Simulation summary

tetragonal calcium chloride
functional: DFT-r2SCAN
cell volume: 171.1 Å³
number of formula units Z: 2

Ag3C6K2Na (space group C2/m, no. 12)
functional: DFT-r2SCAN
unit cell volume: 531.7 Å³
number of atoms in the cell: 24
volume per atom: 22.15 Å³

PtSSe (space group P2/m, no. 10)
functional: r2SCAN+rVV10
conventional cell volume: 120.7 Å³
number of formula units Z: 2
volume per atom: 20.12 Å³

MoNiTiW (space group F-43m, no. 216)
functional: EAM (force field)
unit cell volume: 244.5 Å³
number of atoms in the cell: 16

tungsten diarsenide (space group P63/mmc, no. 194)
functional: MACE-MPA-0 (machine-learned potential)
unit cell volume (Z = 2): 113.3 Å³
volume per atom: 18.88 Å³

NiPtSe2 (space group R3m, no. 160)
functional: PBE+D3(BJ)
unit-cell volume (hexagonal axes, 12 atoms): 212.4 Å³

Ti2FeIr2PdAl2 (space group P-4m2)
functional: DFT-PBEsol
unit cell volume (8 atoms): 109.7 Å³
volume per atom: 13.71 Å³

As4Ge2KRb3 (space group Cm, no. 8)
functional: DFT-r2SCAN
conventional cell volume: 662.4 Å³
number of formula units Z: 2
volume per atom: 33.12 Å³